Simulation summary

1. Bi2Ag6Ba [P4/mmm, #123]: r2SCAN+rVV10 permittivity at 633 nm (ε1) -1.9, permittivity at 633 nm (ε2) 9.8
2. RhAs2 [P21/c]: r2SCANh net magnetic moment 0.00 μB/atom
3. RbNa2UBr6 [R3]: r2SCAN+U band centre from the valence band top (filled shells, Br 4p) -3.19 eV
4. Au2Sc7S2 [Imm2, #44]: DFT (r2SCAN) states at Fermi level with spin-orbit coupling 0.61 per eV per atom
5. YCoC [P42/mmc], (001) surface, ending in half a plane of CoC over Y: DFT (r2SCAN) outer atoms move out from slab middle (Co) -0.21 Å, outer atoms move out from slab middle (C) -0.17 Å
6. AuBaSi [P63/mmc, #194]: BLYP lowest optical phonon at the zone centre (negative if imaginary) 45.28 cm⁻¹
7. chalcopyrite magnesium germanium phosphide, phosphorus-site oxygen (OP), in the growth that favours it most: r2SCAN with HSE06 band edges formation energy with Fermi level in mid gap 2.66 eV
8. BiSr4O7 [P21, #4]: DFT (r2SCAN) calculated non-polar reference's band gap 1.19 eV
9. CrBiI6 [C2, #5]: hybrid DFT (HSE06) sizes of the largest moments within atomic spheres (Cr) 3.19 μB
10. Cu4Ni7Co [P-3m1, #164]: DFT (r2SCAN) states at the Fermi level 0.97 per eV per atom
11. Sr3GeO5 [P4/ncc], at 300 K: DFT (r2SCAN) lattice thermal conductivity (a) 2.5 W/(m K), lattice thermal conductivity (b) 2.5 W/(m K), lattice thermal conductivity (c) 2.0 W/(m K)
12. PaBa2Cs3S6 [C2/m, #12]: r2SCAN+rVV10 nearest neighbours (Pa–S) 2.68 Å, nearest neighbours (Ba–S) 3.14 Å, nearest neighbours (Cs–S) 3.44 Å
13. Sn3RhBa [I4mm, #107]: DFT (r2SCAN) (remark: metallic, and in good metals electrons carry most of the heat) bulk over shear modulus 2.17, longitudinal sound speed 3.85 km/s, transverse sound speed 2.06 km/s, mean sound speed 2.30 km/s, Debye temperature 229 K, minimum lattice thermal conductivity 0.50 W/(m K)
14. PtTiSi [F-43m, #216]: r2SCAN + SOC (remark: The undoped crystal's own electrons and holes change the coefficient by 10 μV/K or more up to 10¹⁹ per cm³ at 900 K, and the second set's often at heavier doping and lower temperature too. Those values hang on the gap, and on giving electrons and holes the same relaxation time. HSE06 gives these bands a gap of 1.55 eV) undoped conductivity over relaxation time (600 K) 0.0012 ×10¹⁸ per Ω m s, undoped conductivity over relaxation time (900 K) 0.046 ×10¹⁸ per Ω m s
15. InSb(110) (F-43m) on top of Ca3SiO(001) (Pnma): r2SCAN+rVV10 with HSE06 band edges valence offset (film less substrate) -0.537 eV, conduction offset (film less substrate) -1.00 eV
16. Zr4O [Cmce, #64], (041) surface: DFT (r2SCAN) work function 3.76 eV
17. SnAu2BaSeS3 [P1, #1], at 300 K: r2SCAN+rVV10 median free path (heat carriers) 13 nm, median speed (heat carriers) 1.2 km/s, median lifetime (heat carriers) 11 ps
18. AuNi3Ca2Ge4 [P-4m2, #115]: DFT (r2SCAN) (remark: metallic, and in good metals electrons carry most of the heat) bulk over shear modulus 2.63, longitudinal sound speed 4.65 km/s, transverse sound speed 2.33 km/s, mean sound speed 2.62 km/s, Debye temperature 303 K, minimum lattice thermal conductivity 0.78 W/(m K)
19. BaRu2Ga2B [P4/mmm]: DFT (r2SCAN) plasma frequency 3.72 eV, rms Fermi velocity 4.52 ×10⁵ m/s, resistivity times mean free path 16.9 ×10⁻¹⁶ Ω m², lowest plasma frequency 3.66 eV, highest plasma frequency 3.85 eV, resistivity times mean free path along best axis 16.4 ×10⁻¹⁶ Ω m²
20. ZrNCl on Mo0.25W0.75Te2: r2SCAN+rVV10 with HSE06 band edges (remark: unreliable, as it has next to no gap; this method failed a lab check: barrier for holes) hole barrier from the lower sheet into the upper 2.643 eV
21. CaNbO3 [Pnma]: DFT (r2SCAN) shear modulus 83 GPa, Young's modulus 215 GPa
22. CaZnSe2 [R-3m]: HISS lowest optical phonon at the zone centre (negative if imaginary) 53.23 cm⁻¹
23. AuPd4Mn5 [P4/mmm, #123]: DFT (r2SCAN) sizes of spin moments (with spin-orbit coupling, Mn) 4.14 μB
24. Sn4Pd2La3 [C2/m, #12]: DFT (r2SCAN) resistivity times mean free path along worst axis 64.6 ×10⁻¹⁶ Ω m²